Computed values

| Compound | Space group | Case | Functional | Remark | Result |
|---|---|---|---|---|---|
| amorphous In2O3 | - | V_{O} center, site-averaged, E_F at the VBM, chemical potential referenced to molecular O2 | HSE06 hybrid DFT | this method failed its lab check; a learned potential made the glass | formation energy for q = 0 3.40 eV |
| Hf1 S4 Te1 | P2/m | - | r²SCAN+rVV10 | - | calculated band gap E_g 1.25 eV |
| titanium zinc nitride Ti2ZnN | Cmcm | (010) face | the study of adsorption in HSE06+D4 (starting from r²SCAN's structures) | - | ΔE_ads of H (HSE06-D4) -0.83 eV; ΔE_ads(OH) at the HSE06-D4 level -1.15 eV; ΔΔE_ads(H − OH) with the D4-corrected HSE06 hybrid functional 0.32 eV |
| YAM (YAM) | - | - | r2SCAN meta-GGA | - | effective electron mass at 33° to the ab-plane normal 0.49 m_0; electron effective mass along b 0.51 m_0; electron effective mass at 33° from the a axis 0.54 m_0 |
| Br3 Cl3 Pt1 Ra1 | Cm | - | r2SCAN meta-GGA | - | heat of formation -1.37 eV per atom |
| As1 Ca2 Cl1 Mg2 Te2 | Imm2 | - | r2SCAN meta-GGA | - | lowest optical phonon frequency at Γ (imaginary shown as negative) -115.2 1/cm; mean electronic dielectric constant ε_∞ 6.209; directionally averaged long-wavelength refractive index 2.492 |
| intermetallic ScAuGa2 | Cmcm | - | r2SCAN meta-GGA | - | Ga 4p orbital occupancy per atom 2.5; centre of gravity of the occupied Ga 4p states with respect to the Fermi energy -3.88 eV |
| C16H16ClNO4 | Cc | - | r²SCAN+rVV10 | - | formation energy relative to the convex hull 265 meV atom⁻¹; cohesion energy 4.91 eV per atom; ρ 1.42 g cm⁻³ |